DFT results

| Formula | Space group | Method | Energy above the ground-state hull [meV per atom] | Cohesive energy [eV atom⁻¹] | Total density of states (TDOS) at E_F [per eV per atom] | Bare linear specific-heat coefficient γ_b [mJ/(mol K²)] | Density [g cm⁻³] |
|---|---|---|---|---|---|---|---|
| AlCsSi | P4/nmm | r2SCAN+rVV10 | 0.0 | 3.26 | 0.17 | 1.20 | 3.72 |